According to DFT-r2SCAN, Pb4HgSeTe4 in I4/mmm has a unit cell volume of 666.5 Å³ and a number of formula units Z of 2. According to DFT-r2SCAN, Hf₇SiO₁₆ in P1 has a unit cell volume of 538.6 Å³ and a number of atoms in the cell of 48. According to DFT-r2SCAN, SrCa2Si in P4/mmm has a unit cell volume (Z = 1) of 138.7 Å³ and a volume per atom of 34.69 Å³. At the r2SCAN+rVV10 level, FrBiS₂ in R3̄m shows a unit cell volume (hexagonal axes, 12 atoms) of 370.6 Å³. According to DFT-HSE06, BaNb₂O₆ in Pbam has a unit cell volume of 248.8 Å³, a number of atoms in the cell of 18 and a volume per atom of 13.82 Å³. According to PBE+D3(BJ), SnMoSSe₃ in P3m1 has a unit cell volume (Z = 1) of 128.4 Å³ and a volume per atom of 21.41 Å³. According to HISS, BaMn₂Sn₂ in I4/mmm has a unit cell volume (Z = 2) of 277.1 Å³ and a volume per atom of 27.71 Å³. According to DFT-PBEsol, Ca₂TiSnO₆ in I4/m has a unit cell volume of 236.1 Å³ and a number of atoms in the cell of 20. At the DFT-r2SCAN level, In₂AlBSb₄ in Pmm2 shows a unit cell volume (8 atoms) of 232.1 Å³ and a volume per atom of 29.02 Å³. According to DFT-r2SCAN, Al₅P₂Sb₃ in Imm2 has a unit cell volume of 510.6 Å³, a number of formula units Z of 2 and a volume per atom of 25.53 Å³. According to DFT (LDA), PtCuPS₂ in Cmc2₁ has a unit cell volume of 319.7 Å³ and a number of atoms in the cell of 20. According to DFT-PBE, Ga₄AlP₅ in Imm2 has a unit cell volume of 417.5 Å³ and a number of formula units Z of 2. According to DFT-r2SCAN, Mg₃Au₄Zn₄ in Immm has a unit cell volume (Z = 2) of 388.1 Å³ and a volume per atom of 17.64 Å³. According to r2SCAN+rVV10, TiMo₃Se₂Te₆ in P3m1 has a unit cell volume of 299.1 Å³, a number of formula units Z of 1 and a volume per atom of 24.93 Å³. According to r2SCAN+rVV10, Ge₂SeBr₂ in R3̄m has a unit cell volume (hexagonal axes, 15 atoms) of 392.1 Å³. According to r2SCAN+SOC, TaTi₃C₂ in Pm has a unit cell volume of 80.01 Å³ and a number of atoms in the cell of 6.